r2SCAN predicts that the (202̄1) surface of C₂ReW in P6₃/mmc, #194 has a surface energy of 3.30 J/m².